According to r2SCAN, the 193Ir Mössbauer spectrum of YZrRuIr (space group P4mm) has an Ir Mössbauer isomer shift with respect to iridium metal of 1.46 mm/s.

At the Eliashberg theory (on r2SCAN's linear response, with PBEsol's spin-orbit correction) level, TaPd (space group P4/nmm) shows a Sommerfeld constant from r2SCAN with any spin-orbit coupling correction included of 2.98 mJ/(mol K²), a superconducting transition temperature from anisotropic Eliashberg theory in r2SCAN, including any correction for spin-orbit coupling of 0.0 K, an electron-phonon coupling strength of 0.31, a r2SCAN-based isotropic Migdal–Eliashberg critical temperature corrected for spin-orbit interaction where applicable of 0.0 K, an electron–phonon coupling constant times mean square phonon energy (r2SCAN, including any spin–orbit correction) of 75 meV² and an ω_log of 14.0 meV.

According to r2SCAN, KBa3NbO6 (space group R-3c) (at 600 K) has a median heat-carrier MFP of 14 nm, a median group velocity of heat-carrying phonons of 2.3 km s⁻¹ and a median relaxation time τ of the heat carriers of 5.8 ps.

According to r2SCAN+U, NiPdGaF6 (space group C2/c) has a Θ_CW of -25 K.

According to HSE06 with spin–orbit coupling, electrons in Ba2Zn7F18 (space group P-1) has a peak τ-scaled power factor σS²/τ at 300 K of 2.9 ×10¹⁰ W/(m K² s), a peak τ-scaled power factor σS²/τ at 600 K of 8.1 ×10¹⁰ W/(m K² s) and a peak τ-scaled power factor σS²/τ at 900 K of 15 ×10¹⁰ W/(m K² s).

According to r2SCAN+rVV10, Ca3Bi2Sb (space group P63/mcm) has a 6s orbital population per Bi atom (occupied states) of 1.8, a centroid of the occupied Bi 6s PDOS (E_F = 0) of -10.33 eV, a 6p orbital population per Bi atom (occupied states) of 4.4, a centroid of the occupied Bi 6p PDOS (E_F = 0) of -1.71 eV, a 5s orbital population per Sb atom (occupied states) of 1.8 and a centroid of the occupied Sb 5s PDOS (E_F = 0) of -8.75 eV.

At the r2SCAN with spin–orbit coupling level, Cu2Ga2Te3Se (space group C2) (remark: The undoped crystal's own electrons and holes change the coefficient by 10 μV/K or more up to 10¹⁹ per cm³ at 900 K, and the second set's often at heavier doping and lower temperature too. Those values hang on the gap, and on giving electrons and holes the same relaxation time. r2SCAN usually makes a gap too narrow. HSE06 gives these bands a gap of 1.19 eV) shows a S (undoped, τ ∝ 1/DOS, 300 K) of -976 uV/K, a S (undoped, τ ∝ 1/DOS, 600 K) of -484 uV/K and a S (undoped, τ ∝ 1/DOS, 900 K) of -320 uV/K.

According to HSE06 with spin–orbit coupling, electrons in Y3Pd2Si3 (space group Cmcm) has a Seebeck coefficient S at T = 300 K and doping concentration 1e+18 cm⁻³ of 3 uV/K, a Seebeck coefficient S at T = 300 K and doping concentration 1e+19 cm⁻³ of 3 uV/K and a Seebeck coefficient S at T = 300 K and doping concentration 1e+20 cm⁻³ of 3 uV/K.

According to r2SCAN+rVV10, BaSnAs2 (space group I4/mcm) has a barium electric field gradient (V_zz) of 11.5 ×10²¹ V/m², an asymmetry parameter of the electric field gradient at Ba of 0.00, a magnitude of C_Q(Ba) of 65.8 MHz, a highest Ba NQR frequency of 32.9 MHz and an asymmetry parameter of the electric field gradient at Sn of 0.00.

At the r2SCAN level, Cs3HSe2O8 (space group C2/c) shows a G-modulus of 9.1 GPa, a modulus of elasticity in tension of 23.8 GPa, a Poisson coefficient of 0.31, a density ρ of 4.12 g cm⁻³, a bulk modulus of elasticity of 20.6 GPa and an A_U of 1.1.

According to r2SCAN, Mg14GaSi (space group Amm2) has a ⟨V_Bader⟩(Mg) of 14.1 Å^3, a ⟨V_Bader⟩(Ga) of 43.9 Å^3 and a ⟨V_Bader⟩(Si) of 46.7 Å^3.

According to PET-OMat-S (machine-learned potential), Sn3Cd4S3Se4 (space group R3m) (remark: without LO-TO splitting) has a top zone-centre optical mode of 219 cm^-1.

At the r2SCAN+U level, CaLaMo2O6 (space group Pm) shows a ΔH_f of -2.79 eV per atom.

At the r2SCAN+rVV10 level, Ge5O(AsO4)6 (space group P-31c) shows a ΔH_f of -1.48 eV per atom.

According to r2SCAN, the (100) surface of Ti3As (space group P42/n) (ending in Ti over As and Ti) has a half the trace of the surface stress tensor (tensile positive) of 2.1 N/m.

At the r2SCAN level, Ru3Rh (space group P21/m) shows a theoretical band gap of 0.00 eV.

According to r2SCAN, Zr3Ni4Sb2As2 (space group I-42m) has a G-modulus of 67.3 GPa, a modulus of elasticity in tension of 170 GPa, a Poisson coefficient of 0.27, a density ρ of 7.25 g cm⁻³, a bulk modulus of elasticity of 122 GPa and an A_U of 0.02.

According to r2SCAN+rVV10, Cmcm CaSO4(001) on I4/mmm Li2CN2(101) has a work of separation W_sep of 0.60 J m⁻², a minimum atom–atom distance between film and substrate of 1.92 Å and an interface dipole of 0.87 eV.

According to r2SCAN+rVV10 with HSE06 band edges, Sb on Al's site in Ga7AlSb8 (space group F-43m) (remark: further charges may be stable) has a number of unpaired electrons (q = +2) of 0.00, a number of unpaired electrons (q = +1) of 1 and a number of unpaired electrons (q = 0) of 0.00.

At the r2SCAN+rVV10 level, Fm-3m Cs2PbCl6 (110)/F-43m ZnTe (110) shows a work of separation W_sep of 0.50 J m⁻², a minimum atom–atom distance between film and substrate of 2.23 Å and an interface dipole of 0.57 eV.

According to r2SCAN, Cu2HgSiTe3Se (0 0 1) (space group Cm) (remark: may be polar) has an E_surf of 0.69 J m⁻².

According to r2SCAN, BaLu2O4 (space group Pnma) has a magnetic moment of 0.00 μ_B/atom.

At the PBEsol+DMFT level, Mn2Co21B6 (space group Fm-3m) shows a highest long-lived on-site d-electron moment in the paramagnetic (PM) phase of 3.410 μB and a maximum equal-time d-shell moment of 3.620 μB.

According to HSE06, the O_P–Te_P center in gallium(III) phosphide has an E_b (O_P[+1] + Te_P[+1] -> (O_P–Te_P)[+2], positive = bound) of -0.16 eV.